Simulation summary

[r2SCAN+U shifted to the HSE06 gap] PbCo3(P2O7)2 (P2_1/c, no. 14): direct-transition absorption onset at α = 1 × 10⁴ cm⁻¹ = 4.87 eV, calculated optical absorption onset relative to Eg = 0.07 eV, direct-transition absorption onset at α = 10 × 10⁴ cm⁻¹ = 6.58 eV, direct optical absorption coefficient α at λ = 589 nm = 0.00 per μm, theoretical maximum power conversion efficiency of a 0.5 μm thick solar cell from direct absorption = 0.0 %
[DFT (PBEsol)] KBH4 (P42/nmc), (001) surface, 16.3 Å film: surface electron affinity (EA) = 0.93 eV
[r2SCAN+rVV10] cubic LaH2(110)/orthorhombic Sb2Se3(100) interface: minimum interfacial distance = 2.88 angstrom, interfacial dipole = -3.32 eV
[DFT (r2SCAN)] holmium iridium germanide (Ho3Ir2Ge3) (Cmcm, no. 63): volume = 19.7 Å³ per atom